formula	symmetry	theory	remark	magnetic moment per formula unit [μB]
RuCo4NiCu2	Immm	r²SCAN	another spin order may be lower	9.57
Mn2Zn3Ga	C2/m	r²SCAN	-	0.00
FrRuF6	R-3, rhombohedral	HSE	another spin order may be lower	3.00
MgYCo4	F-43m, cubic	r²SCAN	-	5.51
LaCoAs2	P4/nmm	r²SCAN	-	0.00
Mg2NbN3	C2/c	HSE	-	0.00
CuTa2O6	Imm2, orthorhombic	r²SCAN	-	0.00
TiSi2N4	P2_1/m, monoclinic	r²SCAN	-	0.00